Computed values

At the HSE06 level, Ni2TiO4 (Fd-3m) shows an electronic dielectric constant of 4.61, a refractive index (RI) of 2.15, a birefringence Δn of 0.000, a below-bandgap Fresnel reflectance of 0.133 and an αel of 9.49 Å³ per formula unit.
According to r²SCAN, NdVO4 (I41/amd) (remark: 4f levels left out) has a distance to the convex hull of 0.0 meV atom⁻¹ and a calculated density of 4.93 g/cc.
At the HSE06 + spin-orbit coupling level, AlN/Ga0.8125Al0.1875N, (0001) orientation, at the in-plane lattice constant of AlN (remark: this method failed a lab check: barrier for holes) shows a VBM of AlN relative to Ga0.8125Al0.1875N of -0.732 eV.
According to r²SCAN, La2In3Sn (Pmm2) has a plasma energy of 3.24 eV, a r.m.s. Fermi speed of 5.23 ×10⁵ m/s, a ρ·λ of 25.7 ×10⁻¹⁶ Ω m², a min. plasma freq. of 2.75 eV, an ωp,max of 3.54 eV and a resistivity scaling figure of merit ρλ for the best axis of 21.9 ×10⁻¹⁶ Ω m².
According to r2SCAN + spin-orbit coupling, conduction electrons in olivine-type Ca2SiS4 has a maximum power factor per unit relaxation time (PF/τ) at 300 K of 8.7 ×10¹⁰ W/(m K² s), a maximum power factor per unit relaxation time (PF/τ) at 600 K of 17 ×10¹⁰ W/(m K² s) and a maximum power factor per unit relaxation time (PF/τ) at 900 K of 25 ×10¹⁰ W/(m K² s).
According to SG4, In3GaP2Sb2 (R3m) (+2.4% biaxial strain in the (0001) plane) has a density of electronic states g(E) within roughly 0.2 eV on either side of the Fermi level of 0.042 states/eV per atom, an E_strain of 10.78 meV atom⁻¹ and an average in-plane stress (tensile positive) of 2.497 GPa.
According to r²SCAN, BaOs(PO4)2 (C2/m) has a Bader partial charge averaged over Ba sites of 1.72 e, a Bader partial charge averaged over Os sites of 2.19 e, a Bader partial charge averaged over P sites of 3.87 e and a Bader partial charge averaged over O sites of -1.46 e.
At the MS-PBEl level, HfTaNb2O8 (C2/m) (remark: doubtful: it includes the strain energy of another functional's geometry) shows a ΔHf of -2.65 eV atom⁻¹.
At the r2SCAN+rVV10 with HSE06 band edges level, Te_In in CuInTe2 (I-42d) shows a zero-phonon line energy E_ZPL for capture of a hole by the defect with charge -1 of 0.63 eV, a reorganization energy for hole capture by the q = -1 defect of 0.25 eV, an average phonon energy ⟨ħω⟩ for hole trapping at a defect of charge -1 of 8 meV, a lower bound on the Huang–Rhys factor S for hole capture in charge state -1 of 30.1, a ΔEb (classical, nonradiative hole capture, q = -1) of 0.14 eV and an emission maximum assuming radiative hole capture by a center of charge -1 of 0.38 eV.
According to r2SCAN shifted to the HSE06 gap, Bi2GeO5 (Cmc21) has an index of refraction along a at a wavelength of 589 nm of 2.19, a refractive index nb at 589 nm of 2.23 and a n (E ∥ c, λ = 589 nm) of 2.24.
According to r2SCAN shifted to the HSE06 gap, CsNbWO6 (Imma) has a direct absorption edge (α = 1 μm⁻¹) of 4.41 eV, a calculated onset energy in excess of the band gap Eg of 0.34 eV, a direct absorption edge (α = 10 μm⁻¹) of 4.63 eV, an α_dir(589 nm) of 0.00 per μm and a limiting efficiency of a 0.5-micrometre-thick solar cell based on the direct absorption spectrum of 0.0 %.
At the r2SCAN+rVV10 level, the interface between Pd(111) and MoO2(100) shows a work of interfacial separation per unit area of 1.69 J m-2, a work of adhesion (lesser of the work of separation and twice the metal surface energy) of 1.69 J m-2, a contact angle (CA) of 96 ° and an interfacial distance of 1.96 angstrom.
At the r2SCAN+rVV10 level, a Ba2PdP3(0 0 1) slab (P21/c) (outermost layer Ba, subsurface 2 P) shows a change in distance of the outermost Ba atoms from the slab midplane on relaxation of -0.13 angstrom.
According to r2SCAN+rVV10 with HSE06 band edges, N on O's site in CdMoTeO6 (P-421m) (site 4e at 0.28 0.78 0.79, in the growth that favours it most) (remark: further charges may be stable) has an E_form (EF at midgap) of 3.16 eV.
At the r²SCAN level, ScTi2Pt2In3 (Amm2) shows an unscreened free-electron (Drude) plasma energy of 3.27 eV, a lowest unscreened intraband plasma energy over electric-field directions of 2.03 eV, a lowest plasmon frequency of 12.94 eV, a solar absorptance αs (opaque) of 41 %, a daylight transmittance of a 10 nm film of 19 % and a width of the hyperbolic region of 0.05 eV.
According to r²SCAN, GdCuS2 (P21/c) has a band center ε_3p − E_VBM of occupied S states of -3.33 eV.
At the HSE06 level, Ga4AlN3As2 (Cm) shows a density of electronic states g(E) within roughly 0.2 eV on either side of the Fermi level of 0.017 states/eV per atom.
According to r2SCAN with HSE06 band edges, Ga_i in K2LiGaF6 (Fm-3m) (at the defect's most favorable μ limit) has a formation energy (charge +3, Fermi level at VBM) of -11.72 eV and a formation energy (charge +2, Fermi level at VBM) of -5.93 eV.
According to GGA-PBEsol, Rb5AuI4 (I4/mmm) (under biaxial strain of +1% in the (001) plane) has a wavenumber of the lowest-lying optical phonon at the Brillouin zone centre (negative if imaginary) of 13.07 cm^-1, a one-third of the trace of the high-frequency dielectric tensor of 2.989, a directionally averaged long-wavelength refractive index of 1.729 and a ne − no of 0.000.
At the HSE06 level, N_O in double perovskite Ba2ScSbO6 shows an E(+1/0) - E_VBM of 1.24 eV, an E_CBM - E(+1/0) of 4.11 eV, an E(0/−1) - E_VBM of 2.13 eV and an E_CBM - E(0/−1) of 3.21 eV.
According to AM05, Ti4CN (I-4m2) has a density of electronic states g(E) within roughly 0.2 eV on either side of the Fermi level of 0.542 states/eV per atom.
At the HSE06 + spin-orbit coupling level, BiInSe2 (C2/m) shows an undoped electrical conductivity over relaxation time along the best-conducting direction at 300 K of 30 ×10¹⁸ per Ω m s, an undoped electrical conductivity over relaxation time along the best-conducting direction at 600 K of 31 ×10¹⁸ per Ω m s, an undoped electrical conductivity over relaxation time along the best-conducting direction at 900 K of 34 ×10¹⁸ per Ω m s, an undoped conductivity-to-relaxation-time ratio in the second most conductive principal direction at 300 K of 22 ×10¹⁸ per Ω m s, an undoped conductivity-to-relaxation-time ratio in the second most conductive principal direction at 600 K of 23 ×10¹⁸ per Ω m s and an undoped conductivity-to-relaxation-time ratio in the second most conductive principal direction at 900 K of 26 ×10¹⁸ per Ω m s.
At the r2SCAN+U level, Ra2YCu2CoO7 (Pmmm) shows an absolute local spin moment on Cu including SOC of 0.58 Bohr magnetons and an absolute local spin moment on Co including SOC of 1.69 Bohr magnetons.
At the r2SCAN with HSE06 band edges level, V_Ba in BaPr2Sc2O7 (P42/mnm) (at the defect's most favorable μ limit) (remark: further charges may be stable) shows a formation energy (charge +2, Fermi level at VBM) of 4.56 eV, a formation energy (charge -1, Fermi level at VBM) of 4.71 eV and a formation energy (charge -2, Fermi level at VBM) of 5.77 eV.